- Pt4ZnCuAl2 (Cmmm, orthorhombic): DFT-PBEsol volume of the conventional unit cell 221.3 Å³, number of formula units Z 2
- LaInSi2 (P-3m1, trigonal): DFT-PBEsol conventional cell volume (8 atoms) 183.1 Å³
- CsRbGeF4Br2 (I-4m2): r2SCAN+SOC cell volume (18 atoms) 486.6 Å³
- Ca2ZnCd3Ga2Al2 (C2): DFT-PBEsol unit cell volume 419.4 Å³, number of atoms in the cell 20
- fcc Cu: rVV10 cell volume 48.56 Å³, number of atoms in the cell 4
- gray Se: r2SCAN+rVV10 cell volume V 80.97 Å³, number of atoms in the cell 3
- Ca2SnP2Cl2 (R-3m): DFT-PBE conventional cell volume (hexagonal axes) 559.4 Å³, number of formula units Z 3
- Be3Cd3Se2Te4 (P3m1, trigonal): AM05+U conventional cell volume 315.9 Å³, number of atoms in the cell 12, volume per atom 26.32 Å³
- L12 TiNi3 (Pm-3m, cubic): r2SCAN+rVV10 unit cell volume (4 atoms) 45.33 Å³, volume per atom 11.33 Å³
- OsSe2 (Pnnm, orthorhombic): SevenNet-l3i5 (machine-learned potential) volume of the unit cell 112.8 Å³, number of atoms in the cell 6
- ErFeO3 orthoferrite: DFT-r2SCAN unit-cell volume 219.6 Å³, number of atoms in the cell 20
- Cu3AgPO2 (P1, triclinic): r2SCAN+rVV10 unit-cell volume (63 atoms) 813.3 Å³
- LaIrGa3 (I4mm): SOGGA unit cell volume (10 atoms) 191.9 Å³, volume per atom 19.19 Å³
- ZnSe2 (P-421m, tetragonal): r2SCAN+D4 cell volume V (Z = 2) 147.1 Å³
- Cd3Al2GaAs3Se3 (Cm, monoclinic): DFT-HSE06 cell volume (24 atoms) 612.4 Å³
- TiPdIn (P-62m): DFT (LDA) conventional cell volume 148.5 Å³, number of atoms in the cell 9, volume per atom 16.50 Å³